Calculated properties

We ran r2SCAN+U+rVV10 on Mn2PdI6 (space group P-31m) and found that its unit-cell volume (Z = 1) is 296.1 Å³.